* BaGeAs2O8 (C2/m), neutral As vacancy, 36-atom cell, from the pure elements: HSE06 (remark: doubtful: two programs disagree under PBEsol) formation energy 9.47 eV
* Ti2GaAl3 (Cmmm): r2SCAN plasma frequency 3.59 eV, rms Fermi velocity 4.50 ×10⁵ m/s, resistivity times mean free path 18.4 ×10⁻¹⁶ Ω m², lowest plasma frequency 3.01 eV, highest plasma frequency 4.10 eV, resistivity times mean free path along best axis 13.8 ×10⁻¹⁶ Ω m²
* Th2ZrB6C3 (P6/mmm): r2SCAN states at Fermi level with spin-orbit coupling 0.26 per eV per atom
* NiRhPtZn (I-4m2): r2SCAN unscreened plasma energy of free electrons 5.73 eV, least unscreened plasma energy over polarisations 5.66 eV, plasmonic quality −ε1/ε2 at 633 nm 0.30, sunlight absorbed by an opaque piece 34 %, daylight through a 10 nm film 19 %, width of hyperbolic range 0.00 eV